First-principles data

Formula  Space group  Theory  Result
InTi4Zr  No. 65  DFT-r2SCAN  V_zz(Zr) -2.75 ×10²¹ V/m²; Zr quadrupolar asymmetry parameter η_Q 0.27; Zr quadrupolar coupling magnitude 11.7 MHz; highest pure quadrupole resonance frequency of zirconium 3.46 MHz; V_zz(In) 7.74 ×10²¹ V/m²; In quadrupolar asymmetry parameter η_Q 0.05
Ba2NpO4  No. 139  DFT-r2SCAN  E_f -3.23 eV atom⁻¹
Ag3Zn4  No. 139  DFT-r2SCAN  ω_p 8.71 eV; Fermi-surface rms average of v_F 13.6 ×10⁵ m/s; ρ_0λ product 9.21 ×10⁻¹⁶ Ω m²; lowest Drude plasma frequency 8.62 eV; largest principal value of ω_p 8.89 eV; resistivity–mean free path product along the best axis 9.14 ×10⁻¹⁶ Ω m²
CsIrSe2  No. 160  DFT-PBEsol  cell volume per atom 24.7 Å3/atom
Na2PbZnF8  Cmmm  DFT-r2SCAN  electron effective mass along [100] 0.81 m0; effective mass of electrons along the crystallographic c axis 1.2 m0; electron effective mass along the b axis 1.4 m0
zinc molybdenum oxide  No. 14  r²SCAN shifted to the HSE06 gap  long-wavelength refractive index 2.01; high-frequency dielectric constant 4.02; n(589 nm) 2.06; optical birefringence (λ → ∞) 0.020; birefringence (λ = 589 nm) 0.021; Abbe's number 28
Mg2CoWO6  R3  r²SCAN+U  elastic tensor component C11 278 GPa; elastic tensor component C12 122 GPa; elastic tensor component C13 86.1 GPa; elastic tensor component C33 252 GPa; elastic tensor component C44 58.8 GPa; elastic tensor component C14 18.6 GPa
C3H3LiMnO6  No. 198  r²SCAN+U+rVV10  V_zz(C) 3.94 ×10²¹ V/m²; C quadrupolar asymmetry parameter η_Q 0.40